Simulation summary

PBEsol run on HfWSi (space group #156) finished: min. optical phonon freq. at Γ (imag. as negative) = 110.6 cm-1
PBEsol run on Sc3In2Ga3BAl3N12 (space group #143) finished: hole effective mass (harmonic mean over directions) = 0.767 mₑ, Voigt–Reuss–Hill shear modulus = 71.38 GPa, modulus of elasticity (Hill average) = 188.4 GPa, highest Γ-point phonon frequency of the simulation cell = 777.0 cm-1, mixing enthalpy with respect to P31m Sc3Ga5BAl3N12 and P31m Sc3In5BAl3N12 = -14.75 meV atom⁻¹, Voigt-Reuss-Hill Poisson ratio ν_VRH = 0.320